Computed values

At the the Wannier-Mott model (on r2SCAN's masses and permittivity) level, Cl1 Hg1 I1 [I2_12_12_1, #24] shows a Wannier-Mott exciton radius of 10.1 Å and an exciton binding energy in the hydrogenic Wannier model of 0.161 eV.

According to the Wannier-Mott model (on r2SCAN's masses and permittivity), thallium dilead pentabromide [I4/mcm, #140] has a Wannier-Mott exciton radius of 7.4 Å and an exciton binding energy in the hydrogenic Wannier model of 0.183 eV.

According to the Wannier-Mott model (on r2SCAN's masses and permittivity), As2 Mg2 Sr1 [P-3m1, #164] has a Wannier-Mott exciton radius of 38.7 Å and an exciton binding energy in the hydrogenic Wannier model of 0.025 eV.

At the the Wannier-Mott model (on r2SCAN's masses and permittivity) level, Al2 As1 Sb1 [R3m, #160] shows a Wannier-Mott exciton radius of 60.8 Å and an exciton binding energy in the hydrogenic Wannier model of 0.013 eV.

At the the Wannier-Mott model (on r2SCAN's masses and permittivity) level, Al1 B1 Cu2 Se4 [I-42m, #121] shows a Wannier-Mott exciton radius of 37.4 Å and an exciton binding energy in the hydrogenic Wannier model of 0.024 eV.

At the the Wannier-Mott model (on r2SCAN's masses and permittivity) level, beta-tellurium monoiodide [C2/m, #12] shows a Wannier-Mott exciton radius of 16.1 Å and an exciton binding energy in the hydrogenic Wannier model of 0.043 eV.

According to the Wannier-Mott model (on r2SCAN's masses and permittivity), Li1 Na1 Te1 [Pnma, #62] has a Wannier-Mott exciton radius of 16.1 Å and an exciton binding energy in the hydrogenic Wannier model of 0.091 eV.

According to the Wannier-Mott model (on r2SCAN's masses and permittivity), KGe2H [P63mc] has a Wannier-Mott exciton radius of 81.0 Å and an exciton binding energy in the hydrogenic Wannier model of 0.010 eV.

At the the Wannier-Mott model (on r2SCAN's masses and permittivity) level, As1 Mg1 Na1 [P4/nmm, #129] shows a Wannier-Mott exciton radius of 31.2 Å and an exciton binding energy in the hydrogenic Wannier model of 0.035 eV.

At the the Wannier-Mott model (on r2SCAN's masses and permittivity) level, Al2 Hg1 O4 [Fd-3m, #227] shows a Wannier-Mott exciton radius of 12.1 Å and an exciton binding energy in the hydrogenic Wannier model of 0.146 eV.